Computed values

Ru3Zr7 [P6_3mc, no. 186] by r²SCAN -> L* value 82, CIE a* -2, CIELAB b* 1, C* (CIELAB color) 2
V2B [I4/mcm] by r²SCAN -> B NQCC (absolute value) 1.23 MHz, highest-frequency B NQR line 0.617 MHz
C6H6BFO2 [P2_1/c, no. 14] by r2SCAN+rVV10 -> formation energy per atom -0.60 eV/atom
marcasite-type RuAs2 [Pnnm] by HSE -> calculated direct gap Eg^dir 1.56 eV, calculated energy gap including spin-orbit interaction 0.96 eV; vs experiment: optical gap = 0.8 eV (300 K, direct, approximate)